DFT results

r²SCAN+rVV10 run on Ge1 S4 Ta1 in P21/m finished: unit cell volume (12 atoms) = 238.3 Å³
r2SCAN meta-GGA run on Ge1 Sc4 Si1 Te2 in P2/m finished: unit cell volume (8 atoms) = 186.8 Å³
DFT-LDA run on As1 In4 P1 Sb2 in R3m finished: unit cell volume (hexagonal axes) = 717.8 Å³, number of formula units Z = 3
r2SCAN meta-GGA run on Ba2Zn7Cd in P-4m2 finished: unit cell volume (10 atoms) = 227.6 Å³, volume per atom = 22.76 Å³
r2SCAN meta-GGA run on La1 Mg2 Sn2 in I4/mmm finished: unit cell volume = 267.6 Å³, number of formula units Z = 2, volume per atom = 26.76 Å³
PET-OMat-S (machine-learned potential) run on Au5 Co1 In1 Sn1 in Pm finished: unit cell volume = 147.2 Å³, number of formula units Z = 1
GFN1-xTB (tight binding) run on As1 Ga5 In1 N1 P4 in R3 finished: unit cell volume (hexagonal axes) = 768.9 Å³, number of atoms in the cell = 36
GGA-PBEsol run on Fe2 Gd1 Ge2 in I4/mmm finished: unit cell volume (Z = 2) = 156.6 Å³
MACE-MPA-0 (machine-learned potential) run on WVO4 in Pbcn (remark: not the ground state) finished: unit cell volume = 270.4 Å³, number of atoms in the cell = 24
DFT-LDA run on B1 Co2 Ge1 Y1 in I4mm finished: unit cell volume (Z = 2) = 127.3 Å³, volume per atom = 12.73 Å³
r²SCAN+rVV10 run on Bi12GaO20 in I23 finished: unit cell volume (Z = 2) = 1016 Å³
GGA-PBEsol run on As1 Ga1 In1 Sb1 in Cm finished: unit cell volume = 454.2 Å³, number of formula units Z = 4, volume per atom = 28.39 Å³